Crystal  Space group  System  Functional  Remark  Formation energy [eV per atom]  observed
tetragonal PtIr2Zr  P4/mmm  -  OFR2  -  -0.86  -
tetragonal Pt2Mg4La  P42/mnm  -  DFT (r2SCAN)  -  -0.75  -
BaMg2AsBi  Cm  Cm order with 61% unlike pairs  AM05  doubtful: it includes the strain energy of another functional's geometry  -0.73  -
orthorhombic Au5Mo  Cmmm  -  hybrid DFT (HSE06)  not the ground state  0.23  -
perovskite GaSmO3  -  -  DFT (r2SCAN)  -  -2.97  -
TiPdAgAl  F-43m  -  DFT (r2SCAN)  -  -0.43  -
orthorhombic Mo2SrO4  Pmmn  -  DFT (r2SCAN)  -  -2.17  -
rhombohedral PbZrO3 (lead(II) zirconate)  R-3  -  r²SCAN+rVV10  -  -2.70  -
HgIn6Te4  P-1  -  r²SCAN+rVV10  -  -0.23  -
hexagonal InVO3  P63/mmc  -  DFT-PBEsol  -  -1.66  -
BaWS4  I41/amd  -  DFT (LDA)  -  -1.12  -
rhombohedral Ti8C3N4  R-3m  -  DFT (r2SCAN)  -  -1.51  -
hexagonal ZrWC2  P-6  -  optB86b-vdW  -  -0.06  -
CaCuSb  P63/mmc  -  DFT (r2SCAN)  -  -0.79  -
SrYRh2In4  Amm2  -  DFT (r2SCAN)  -  -0.65  -
monoclinic MoAlO3  P21/c  -  r²SCAN+U  -  -2.56  -
monoclinic Rb2H2P2O6·2H2O  P21/c  -  DFT (r2SCAN)  -  -1.69  -
CuPt-ordered GaAlAs2  R3m  -  PET-OMat-S (machine-learned potential)  -  -0.41  -
orthorhombic Sn4AuPtMg2Ba4  Imm2  -  PET-OMat-S (machine-learned potential)  -  -0.60  -
NaCl-type uranium(III) nitride  -  -  RPBE  -  -1.17  formation enthalpy = -290.5 kJ/mol, or -1.505 eV/atom (calorimetry)
CoFeMnAl  Fm-3m  random solid solution  DFT (r2SCAN)  The cell didn't keep the structure that is given, since it was strained by 4%, so its values are those of a distorted form  -0.21  -
orthorhombic Ga2BeTe2  Ibam  -  r²SCAN+rVV10  -  -0.01  -
orthorhombic Y2SrSe4  Pnma  -  DFT (r2SCAN)  -  -2.27  -
hexagonal Sr3Na3P2Sb  P-62m  -  DFT-PBEsol  -  -0.80  -
rhombohedral ZnGe4Se5  R3m  -  r²SCAN+rVV10  -  -0.28  -
rhombohedral Tc3MoZrSc  R3m  -  DFT (r2SCAN)  -  -0.28  -
trigonal BiAlCsH  P3m1  -  DFT (LDA)  -  -0.37  -
tetragonal Zn3As2 (trizinc diarsenide)  P42/nmc  -  PBE+D3  -  -0.07  formation enthalpy = -136 kJ/mol
triclinic CuTiF6 (copper(II) hexafluorotitanate)  P-1  -  r²SCAN+U  -  -2.97  -
rhombohedral ZnPb2MgTe4  R3m  -  DFT-PBEsol  -  -0.34  -
orthorhombic Hg3AsBr3  Pnma  -  r²SCAN+rVV10  -  -0.41  -
monoclinic Pd2Ni2TiZr2As4  Pm  -  DFT (r2SCAN)  -  -0.86  -